Task: estimate the r2SCAN result for the (010) monoclinic Ag3SiF7 surface (Cm) (Ag-terminated, with 2 F beneath).
Answer: outward displacement of the outermost Ag atoms relative to the slab centre -0.88 Å

Task: estimate the r2SCAN result for the (100) orthorhombic PbIn2S4 surface (Pnma) (S-terminated, with In beneath).
Answer: E_surf 0.4 J/m^2